| formula | space group | theory | result |
|---|---|---|---|
| chalcopyrite CGSe | I-42d, No. 122 | SevenNet-l3i5+D3(BJ) (machine-learned potential) | unit cell volume (Z = 4) 347.1 Å³ |
| Ti3Si | I4/mmm | DFT-r2SCAN | unit cell volume (Z = 2) 125.0 Å³; volume per atom 15.62 Å³ |
| Sn2TiTaO6 | P4/mmm, No. 123 | MACE-MPA-0 (machine-learned potential) | unit cell volume 131.5 Å³; number of formula units Z 1; volume per atom 13.15 Å³ |
| Sc3Pt2In | P4/mmm | DFT-r2SCAN | unit cell volume (Z = 1) 116.2 Å³; volume per atom 19.37 Å³ |
| zinc-blende CdS | F-43m | SevenNet-0 (machine-learned potential) | unit cell volume 209.8 Å³; number of formula units Z 4; volume per atom 26.23 Å³ |
| V4B2SnGe | P-6m2, No. 187 | DFT-HSE06 | unit cell volume 102.6 Å³; number of atoms in the cell 8; volume per atom 12.83 Å³ |
| RbZn2Br5 | C2 | PET-MAD-S 1.6 (machine-learned potential) | unit cell volume (16 atoms) 523.9 Å³; volume per atom 32.74 Å³ |
| Ga4TeSe2S | R3m, No. 160 | PBE+D3(BJ) | unit cell volume (hexagonal axes) 598.2 Å³; number of atoms in the cell 24; volume per atom 24.92 Å³ |